Simulation summary

## NiRh2Pt9 in P4/mmm
r2SCAN meta-GGA results
calculated band gap: 0.00 eV

## Li3NbS2Se2 in Cmm2, -1.6% isotropic strain within the (100) plane
SCAN results
calculated band gap: 2.77 eV

## LiPt3 in Pm-3m, on the lattice of ErPt3
r2SCAN meta-GGA results
calculated band gap: 0.00 eV

## FrMgBr3 in P63/mmc
HSE06 hybrid DFT results
calculated band gap: 5.30 eV

## ScMnFe2Co2 in Imm2
PBEsol+DMFT results
calculated band gap: 0.00 eV

## MgHgSn2P4 in I-42m
r2SCAN+rVV10 results
calculated band gap: 0.57 eV

## Tl2CeAg2S4 in C2/m
HSE06 hybrid DFT results
calculated band gap: 1.56 eV

## LiSe3S5 in P1
HSEsol results
calculated band gap: 0.00 eV

## CsHgZnF6 in Imma
HSE06 hybrid DFT results
calculated band gap: 0.00 eV

## CsNaGe2 in P21/c
HSE06 hybrid DFT results
calculated band gap: 1.55 eV

## SrCuH3 in Cmc2_1, at 2.5 GPa
HSE06 hybrid DFT results
calculated band gap: 2.11 eV

## SrMn(SO4)2 in R-3
HSE06 hybrid DFT results
calculated band gap: 6.28 eV